First-principles data

[HSE12] IrCo (#166) (remark: doubtful: the cells may be in different spin or electronic states, so their differences needn't come from the stated change; other calculations of this phase find no net moment): total magnetic moment = 2.83 μB/formula unit
[r²SCAN+rVV10] full-Heusler Ba₂AuSb: total magnetic moment = 0.00 μB/formula unit